At the DFT-PBE level, Ga3N2P in P3m1 shows a unit cell volume (12 atoms) of 178.1 Å³.
According to r2SCAN+rVV10, HfSTe in P2/m has a unit cell volume (6 atoms) of 160.3 Å³.
According to DFT (r2SCAN), neodymium iodate in P2₁/c has a unit cell volume of 807.6 Å³ and a number of atoms in the cell of 52.
According to DFT (r2SCAN), Tb6Mg23 in Fm-3m has a unit cell volume (Z = 4) of 2876 Å³.